Calculations on orthorhombic MoO₃ (Fdd2) with r²SCAN yield a unit cell volume of 1930 Å³, a number of formula units Z of 32 and a volume per atom of 15.08 Å³.

With r²SCANh, we obtain for Y3IrO6 (R-3) a cell volume (hexagonal axes, Z = 6) of 816.0 Å³ and a volume per atom of 13.60 Å³.

Calculations on rhombohedral Hg₂Cd₃S₄Se (R3m) with DFT-LDA yield a unit cell volume (hexagonal axes) of 756.2 Å³ and a number of formula units Z of 3.

Calculations on orthorhombic CaTiO3 (Pnma) with WC yield a unit cell volume of 221.9 Å³, a number of atoms in the cell of 20 and a volume per atom of 11.10 Å³.

With r²SCAN, we obtain for Ti3MnC2As2 (P3m1) a unit-cell volume of 102.2 Å³ and a number of atoms in the cell of 8.

Calculations on cubic YbMgCd₂ (Fm-3m) with r²SCAN yield a volume of the conventional unit cell (Z = 4) of 370.2 Å³ and a volume per atom of 23.14 Å³.

Calculations on trigonal In₃Ga₄BN₈ (P3m1) with GGA-PBEsol yield a unit cell volume (16 atoms) of 195.3 Å³.

Calculations on Fr5HF4 (I4/m) with HSE yield a cell volume V (Z = 2) of 614.8 Å³.